{"formula": "BaP8", "sg": "P-1", "xc": "r²SCAN", "EFG Vzz (Ba) [×10²¹ V/m²]": -2.57, "electric field gradient asymmetry η at the barium nucleus": 0.89, "size of the Ba NMR quadrupolar coupling CQ [MHz]": 14.6, "max. NQR freq. (Ba) [MHz]": 8.23}
{"formula": "Rb2Tl2Te2Se", "sg": "C2/m", "xc": "r2SCAN+rVV10", "EFG Vzz (Te) [×10²¹ V/m²]": -15.9, "EFG Vzz (Se) [×10²¹ V/m²]": 50.0, "electric field gradient asymmetry η at the selenium nucleus": 0.03}
{"formula": "ZrVMn4", "sg": "R3m", "xc": "r²SCAN", "EFG Vzz (Zr) [×10²¹ V/m²]": -2.64, "electric field gradient asymmetry η at the zirconium nucleus": 0.00, "size of the Zr NMR quadrupolar coupling CQ [MHz]": 11.2, "max. NQR freq. (Zr) [MHz]": 3.36, "EFG Vzz (V) [×10²¹ V/m²]": -0.45, "electric field gradient asymmetry η at the vanadium nucleus": 0.00}
{"formula": "In₂Ni₄ScZr", "sg": "#187", "xc": "r²SCAN", "EFG Vzz (Sc) [×10²¹ V/m²]": -1.98, "electric field gradient asymmetry η at the scandium nucleus": 0.00, "size of the Sc NMR quadrupolar coupling CQ [MHz]": 10.6, "max. NQR freq. (Sc) [MHz]": 2.26, "EFG Vzz (Zr) [×10²¹ V/m²]": -3.75, "electric field gradient asymmetry η at the zirconium nucleus": 0.00}
{"formula": "Ce₂CrIrO₂P₂", "sg": "#115", "xc": "r²SCAN", "EFG Vzz (Cr) [×10²¹ V/m²]": 2.06, "electric field gradient asymmetry η at the chromium nucleus": 0.00, "size of the Cr NMR quadrupolar coupling CQ [MHz]": 7.46, "max. NQR freq. (Cr) [MHz]": 3.73, "EFG Vzz (P) [×10²¹ V/m²]": 3.94}
{"formula": "Co₄Si₂Zr", "sg": "#136", "xc": "r²SCAN", "EFG Vzz (Zr) [×10²¹ V/m²]": 3.75, "electric field gradient asymmetry η at the zirconium nucleus": 0.08, "size of the Zr NMR quadrupolar coupling CQ [MHz]": 15.9, "max. NQR freq. (Zr) [MHz]": 4.78, "EFG Vzz (Co) [×10²¹ V/m²]": -1.44, "electric field gradient asymmetry η at the cobalt nucleus": 0.99}
{"formula": "B₂FeMnO₆", "sg": "#2", "xc": "r2SCAN+U", "EFG Vzz (B) [×10²¹ V/m²]": 2.76, "electric field gradient asymmetry η at the boron nucleus": 0.16, "size of the B NMR quadrupolar coupling CQ [MHz]": 2.71, "max. NQR freq. (B) [MHz]": 1.36}
{"formula": "Cr₄CuFeS₈", "sg": "#216", "xc": "r²SCAN", "EFG Vzz (Cu) [×10²¹ V/m²]": 0.00, "EFG Vzz (Fe) [×10²¹ V/m²]": 0.00, "EFG Vzz (Cr) [×10²¹ V/m²]": -0.56, "electric field gradient asymmetry η at the chromium nucleus": 0.00, "size of the Cr NMR quadrupolar coupling CQ [MHz]": 2.03, "max. NQR freq. (Cr) [MHz]": 1.02}
{"formula": "ScZr4As5", "sg": "Immm", "xc": "r²SCAN", "EFG Vzz (Sc) [×10²¹ V/m²]": -0.36, "electric field gradient asymmetry η at the scandium nucleus": 0.93, "size of the Sc NMR quadrupolar coupling CQ [MHz]": 1.91, "max. NQR freq. (Sc) [MHz]": 0.370}
{"formula": "Sc5GeTe4", "sg": "I4/m", "xc": "r²SCAN", "EFG Vzz (Ge) [×10²¹ V/m²]": 6.59, "electric field gradient asymmetry η at the germanium nucleus": 0.00, "size of the Ge NMR quadrupolar coupling CQ [MHz]": 31.2, "max. NQR freq. (Ge) [MHz]": 5.21, "EFG Vzz (Te) [×10²¹ V/m²]": 3.38, "electric field gradient asymmetry η at the tellurium nucleus": 0.10}
{"formula": "Ba₂CoCu₂O₇Y", "sg": "#47", "xc": "r2SCAN+U", "EFG Vzz (Cu) [×10²¹ V/m²]": -8.06, "electric field gradient asymmetry η at the copper nucleus": 0.02, "size of the Cu NMR quadrupolar coupling CQ [MHz]": 42.9, "max. NQR freq. (Cu) [MHz]": 21.4, "EFG Vzz (Co) [×10²¹ V/m²]": -11.9, "electric field gradient asymmetry η at the cobalt nucleus": 0.64}
{"formula": "InMgY₂", "sg": "#123", "xc": "r²SCAN", "EFG Vzz (In) [×10²¹ V/m²]": 2.31, "electric field gradient asymmetry η at the indium nucleus": 0.00, "size of the In NMR quadrupolar coupling CQ [MHz]": 43.2, "max. NQR freq. (In) [MHz]": 7.20}
{"formula": "CTeTi₂", "sg": "#194", "xc": "r²SCAN", "EFG Vzz (Ti) [×10²¹ V/m²]": 1.86, "electric field gradient asymmetry η at the titanium nucleus": 0.00, "size of the Ti NMR quadrupolar coupling CQ [MHz]": 11.1, "max. NQR freq. (Ti) [MHz]": 2.38, "EFG Vzz (C) [×10²¹ V/m²]": 0.22, "electric field gradient asymmetry η at the carbon nucleus": 0.00}
{"formula": "C3H4LiN7O", "sg": "P-1", "xc": "r2SCAN+rVV10", "EFG Vzz (Li) [×10²¹ V/m²]": 0.068, "electric field gradient asymmetry η at the lithium nucleus": 0.60, "size of the Li NMR quadrupolar coupling CQ [MHz]": 0.066, "max. NQR freq. (Li) [MHz]": 0.035, "EFG Vzz (O) [×10²¹ V/m²]": -10.8, "electric field gradient asymmetry η at the oxygen nucleus": 0.96}
{"formula": "Ge₄Ir₃La₂Mn", "sg": "#115", "xc": "r²SCAN", "EFG Vzz (La) [×10²¹ V/m²]": 5.32, "electric field gradient asymmetry η at the lanthanum nucleus": 0.14, "size of the La NMR quadrupolar coupling CQ [MHz]": 26.5, "max. NQR freq. (La) [MHz]": 5.67, "electric field gradient asymmetry η at the manganese nucleus": 0.95}
{"formula": "Ca2ZnAsP", "sg": "Cmc21", "xc": "r²SCAN", "EFG Vzz (Zn) [×10²¹ V/m²]": -3.52, "electric field gradient asymmetry η at the zinc nucleus": 0.72, "size of the Zn NMR quadrupolar coupling CQ [MHz]": 10.4, "max. NQR freq. (Zn) [MHz]": 2.88, "EFG Vzz (As) [×10²¹ V/m²]": -12.1, "electric field gradient asymmetry η at the arsenic nucleus": 0.99}
{"formula": "Zr4AlC2Se", "sg": "P-6m2", "xc": "r²SCAN", "EFG Vzz (Al) [×10²¹ V/m²]": -5.47, "electric field gradient asymmetry η at the aluminum nucleus": 0.00, "size of the Al NMR quadrupolar coupling CQ [MHz]": 19.4, "max. NQR freq. (Al) [MHz]": 5.81, "EFG Vzz (C) [×10²¹ V/m²]": 0.26, "electric field gradient asymmetry η at the carbon nucleus": 0.00}
{"formula": "MgPt₅ScSi₂", "sg": "#123", "xc": "r²SCAN", "EFG Vzz (Sc) [×10²¹ V/m²]": -1.52, "electric field gradient asymmetry η at the scandium nucleus": 0.00, "size of the Sc NMR quadrupolar coupling CQ [MHz]": 8.10, "max. NQR freq. (Sc) [MHz]": 1.73, "EFG Vzz (Mg) [×10²¹ V/m²]": 0.25, "electric field gradient asymmetry η at the magnesium nucleus": 0.00}
{"formula": "BaCuIr₂", "sg": "#160", "xc": "r²SCAN", "EFG Vzz (Ba) [×10²¹ V/m²]": -18.8, "electric field gradient asymmetry η at the barium nucleus": 0.00, "size of the Ba NMR quadrupolar coupling CQ [MHz]": 107, "max. NQR freq. (Ba) [MHz]": 53.6, "EFG Vzz (Cu) [×10²¹ V/m²]": 5.49, "electric field gradient asymmetry η at the copper nucleus": 0.00}
{"formula": "Ag₂Al₂Zn₇", "sg": "#12", "xc": "r²SCAN", "EFG Vzz (Ag) [×10²¹ V/m²]": 3.55, "electric field gradient asymmetry η at the silver nucleus": 0.07, "EFG Vzz (Al) [×10²¹ V/m²]": 1.43, "electric field gradient asymmetry η at the aluminum nucleus": 0.02, "size of the Al NMR quadrupolar coupling CQ [MHz]": 5.06, "max. NQR freq. (Al) [MHz]": 1.52}
{"formula": "GeTe₃Yb", "sg": "#162", "xc": "r2SCAN+rVV10", "EFG Vzz (Ge) [×10²¹ V/m²]": -5.02, "electric field gradient asymmetry η at the germanium nucleus": 0.08, "size of the Ge NMR quadrupolar coupling CQ [MHz]": 23.8, "max. NQR freq. (Ge) [MHz]": 3.96, "EFG Vzz (Te) [×10²¹ V/m²]": 47.0, "electric field gradient asymmetry η at the tellurium nucleus": 0.06}
{"formula": "CuPb₃Y₅", "sg": "#193", "xc": "r²SCAN", "EFG Vzz (Cu) [×10²¹ V/m²]": -3.72, "electric field gradient asymmetry η at the copper nucleus": 0.00, "size of the Cu NMR quadrupolar coupling CQ [MHz]": 19.8, "max. NQR freq. (Cu) [MHz]": 9.89, "EFG Vzz (Pb) [×10²¹ V/m²]": 24.2, "electric field gradient asymmetry η at the lead nucleus": 0.14}
{"formula": "C₃N₆Y₂", "sg": "#167", "xc": "r²SCAN", "EFG Vzz (Y) [×10²¹ V/m²]": -0.58, "electric field gradient asymmetry η at the yttrium nucleus": 0.00, "EFG Vzz (C) [×10²¹ V/m²]": -4.21, "electric field gradient asymmetry η at the carbon nucleus": 0.13, "EFG Vzz (N) [×10²¹ V/m²]": 1.52, "electric field gradient asymmetry η at the nitrogen nucleus": 0.47}
{"formula": "Sc2MnRu3", "sg": "P63/mmc", "xc": "r²SCAN", "EFG Vzz (Sc) [×10²¹ V/m²]": -0.07, "electric field gradient asymmetry η at the scandium nucleus": 0.40, "size of the Sc NMR quadrupolar coupling CQ [MHz]": 0.365, "max. NQR freq. (Sc) [MHz]": 0.077, "EFG Vzz (Mn) [×10²¹ V/m²]": -3.90, "electric field gradient asymmetry η at the manganese nucleus": 0.04}